DFT results

Formula, Space group, Method, Remark, Result
Y3B2, R-3m, r2SCAN+rVV10, -, volume of the unit cell (hexagonal axes) 345.7 Å³; number of formula units Z 3; volume per atom 23.05 Å³
SrZn2PAs, P3m1, MACE-MPA-0 (machine-learned potential), -, conventional cell volume 110.0 Å³; number of atoms in the cell 5
CoAs, P63mc, r2SCAN, doubtful, unit cell volume 59.52 Å³; number of atoms in the cell 4
Pb3(B3O7)(NO3), Pnma, MS2, -, cell volume 922.8 Å³; number of atoms in the cell 68
In4Ga2NSb5, P3m1, PBEsol, -, cell volume (Z = 1) 350.5 Å³
NaTaO3, Cmmm, r2SCAN, -, volume of the unit cell (20 atoms) 256.3 Å³; volume per atom 12.81 Å³
SnSbTe4, P-3m1, r2SCAN+rVV10, -, conventional cell volume (12 atoms) 394.2 Å³; volume per atom 32.85 Å³
MoW3, Fm-3m, PET-OMAD-S (machine-learned potential), -, volume of the conventional unit cell 249.8 Å³; number of formula units Z 4
Cu2ZnSnS4, I-4, MACE-MPA-0 (machine-learned potential), -, unit cell volume (16 atoms) 326.3 Å³
Pd5AuAl, P4/mmm, r2SCAN, -, cell volume V 110.4 Å³; number of formula units Z 1
RaBi2O6, P-31m, r2SCAN, -, conventional cell volume 163.3 Å³; number of atoms in the cell 9
Hf2Mo2C3N, R3m, PET-MAD-S 1.6 (machine-learned potential), -, unit cell volume (hexagonal axes) 267.9 Å³; number of formula units Z 3
Hg5Sn, R32, PBE, -, "cell volume V (hexagonal axes, 18 atoms) 482.0 Å³"
Ag8Sn, I4/mmm, vdW-DF2, -, unit cell volume (Z = 2) 377.7 Å³
TaWMo2As4, P-6m2, PBEsol, -, cell volume V (8 atoms) 161.8 Å³; volume per atom 20.23 Å³
Ru5PtAl6, Immm, r2SCAN, -, conventional cell volume (Z = 2) 320.2 Å³
AuAlTe2, P3m1, BLYP, -, unit cell volume (4 atoms) 141.9 Å³
CaGa4O7, C2/c, r2SCAN+rVV10, -, cell volume V (48 atoms) 643.7 Å³
CsCd4Bi3, P4/mmm, PET-OMat-S (machine-learned potential), -, volume of the conventional unit cell 286.0 Å³; number of formula units Z 1
CdSe2O5, C2/c, HSE06, -, unit cell volume 503.4 Å³; number of formula units Z 4
NaLiSe2, P-6m2, TPSS, -, unit cell volume 91.33 Å³; number of atoms in the cell 4
NaAgAl2S4, I-4, r2SCAN+D3(BJ), -, unit-cell volume (16 atoms) 344.8 Å³
SrAl2SnO6, R32, MACE-MPA-0 (machine-learned potential), -, "volume of the conventional unit cell (hexagonal axes, 30 atoms) 326.3 Å³"
Fe6N, C2/m, r2SCAN, -, unit cell volume 155.0 Å³; number of formula units Z 2